Crystal  Symmetry  Theory  Volume of the conventional unit cell [Å³]  Number of atoms in the cell  Volume per atom [Å³]
Al₂O  P3̄m1, trigonal  r²SCAN+rVV10  72.96  6  12.16